DFT results

[PET-OMat-S (machine-learned potential)] Hf3Nb2Mo3N8 [Pm]: unit cell volume (16 atoms) = 178.0 Å³, volume per atom = 11.13 Å³
[r2SCAN] Ga₂Hf₅N₆ [R3̄m]: unit cell volume (hexagonal axes, Z = 3) = 513.6 Å³, volume per atom = 13.17 Å³
[WC] willemite-II Si₃N₄: unit cell volume (28 atoms) = 271.1 Å³
[SCAN] CuGeSi3 [P-3m1]: unit cell volume = 925.0 Å³, number of atoms in the cell = 50